We ran DFT-r2SCAN on EuPS3 (P21/c) (at 300 K) and found that its frequency ω at which the normalized cumulative κ_L reaches 50% is 27 cm⁻¹ and its frequency ω at which the normalized cumulative κ_L reaches 90% is 53 cm⁻¹.
In experiments on bulk ZnMoO4 (wolframite, P2/c), the band gap is 3.22 eV. When a freestanding sheet of zinc molybdenum oxide (ZnMoO4) (No. 15) (thickness of 2 layers) is calculated with DFT-r2SCAN, the calculated band-gap energy is 3.1 eV.
When K2ReI2Cl4 (No. 139) is calculated with r²SCAN+rVV10, the mean local plus induced spin moment per Re atom is 3 Bohr magnetons.
We ran PBEsol+DMFT at 600 K with a fixed double counting on intermetallic MnSn (No. 191) (double counting: fixed, bands: pbesol, kelvin: 600) and found that its relative DMFT spectral weight of the magnetic ions at the poorer gap edge (taken as 0 for no gap or a gap set by a wide band) is 0.00 %.
When SrFeSbO5 (No. 15) is calculated with r²SCAN+U, the electron DOS effective mass is 2.9 m_e, the effective density of states in the conduction band at 300 K is 1.2e+20 cm⁻³, the energy distance to the next-lowest conduction band with the same spin orientation is 0.14 eV, the m_h* is 3.5 m_e, the m_h* (DOS) is 3.4 m_e and the hole effective density of states (Nv) at 300 K is 1.6e+20 cm⁻³.
We ran r²SCAN + spin-orbit coupling on K2AsS3 (No. 12) and found that its spin splitting ΔE_VB is 0.00 meV, its spin-splitting parameter α of the valence band is 0.00 eV Å, its spin splitting of the conduction band is 0.00 meV and its conduction band spin splitting parameter α_c is 0.00 eV Å.
When indium aluminum phosphide (In2AlP3) (No. 119) is calculated with DFT-r2SCAN, the Bader partial charge averaged over In sites is 0.96 e, the Bader partial charge averaged over Al sites is 2.17 e and the Bader partial charge averaged over P sites is -1.37 e.
We ran r²SCAN+rVV10 on cesium gallium selenide (Cs5Ga3Se7) (No. 12) and found that its effective mass of holes in the a direction is 3.4 m_e, its hole effective mass along the b axis is 3.6 m_e and its hole effective mass m_h* normal to the (001) plane is 26 m_e.
When Lu3SnC (Pm-3m) is calculated with DFT-r2SCAN, the plasma energy is 3.47 eV, the root-mean-square Fermi velocity is 4.86 ×10⁵ m/s and the interconnect figure of merit ρλ is 20.6 ×10⁻¹⁶ Ω m².
When cesium silver iodide (Cs2AgI3) (No. 62) is calculated with r²SCAN+rVV10, the Cs RMS displacement per axis at 0 K is 0.053 angstrom, the Ag RMS displacement per axis at 0 K is 0.057 angstrom and the I RMS displacement per axis at 0 K is 0.052 angstrom.
We ran DFT-r2SCAN on BaCa2MgAg4 (R-3m) and found that its average volume per atom is 27 Å³/atom.
When calcium tin sulfide (CaSnS2) (No. 123) ((001) in-plane biaxial strain of -3%) is calculated with DFT (LDA), the E_strain is 24.25 meV per atom and the direction-averaged in-plane stress σ_ip (positive for tension) is -6.205 GPa.
When yttrium tantalum sulfide (Y3TaS7) (No. 63) is calculated with DFT-r2SCAN, the minimum optical phonon frequency ω_min at the Γ point (imaginary modes negative) is -103.5 cm⁻¹.
We ran DFT-r2SCAN on strontium tantalum oxide (Sr6Ta2O11) (No. 1) (remark: signs depend on the cell's orientation) and found that its SHG coefficient d22 is 0.60 pm/V, its SHG coefficient d23 is -0.54 pm/V, its SHG coefficient d12 is 0.23 pm/V, its SHG coefficient d11 is 0.20 pm/V, its SHG coefficient d16 is 0.19 pm/V and its SHG coefficient d32 is -0.13 pm/V.
When La4PtAsTe2 (P2/m) is calculated with r²SCAN+rVV10, the elastic stiffness constant C46 is 10.1 GPa.
We ran r²SCAN+U on NaTi3F10 (Fdd2) and found that its average volume per atom is 14 Å³/atom.